## scandium monoxide in R-3m
r²SCAN results
reflectance (450 nm): 40 %
reflectance (550 nm): 44 %
reflectance (633 nm): 45 %
reflectance (650 nm): 45 %

## Y2Pd5Ga in I4mm
r²SCAN results
reflectance (450 nm): 54 %
reflectance (550 nm): 55 %
reflectance (633 nm): 56 %
reflectance (650 nm): 57 %

## CuMo6Se6 in C2/m
r²SCAN+rVV10 results
reflectance (450 nm): 45 %
reflectance (550 nm): 43 %
reflectance (633 nm): 41 %
reflectance (650 nm): 41 %

## C15 Fe2Gd in Fd-3m
r²SCAN results
reflectance (450 nm): 50 %
reflectance (550 nm): 58 %
reflectance (633 nm): 57 %
reflectance (650 nm): 56 %

## InPd6Ba2Sb in R-3m
r²SCAN results
reflectance (450 nm): 49 %
reflectance (550 nm): 50 %
reflectance (633 nm): 51 %
reflectance (650 nm): 50 %

## BaPtAs in I41md
r²SCAN+rVV10 results
reflectance (450 nm): 31 %
reflectance (550 nm): 43 %
reflectance (633 nm): 44 %
reflectance (650 nm): 45 %

## AlGaAuCa in Cmc2_1
r²SCAN results
reflectance (450 nm): 58 %
reflectance (550 nm): 54 %
reflectance (633 nm): 56 %
reflectance (650 nm): 55 %

## Al2AuMn in P4/mmm
r²SCAN results
reflectance (450 nm): 45 %
reflectance (550 nm): 56 %
reflectance (633 nm): 56 %
reflectance (650 nm): 57 %